First-principles data

Calculations on a-Si65N35 (at.%, 2.564 g/cm3) with r2SCAN+rVV10 (remark: a learned potential made the glass) yield a harmonic specific heat at 500 K of 0.903 J/(g K) and a harmonic specific heat at 600 K of 0.949 J/(g K).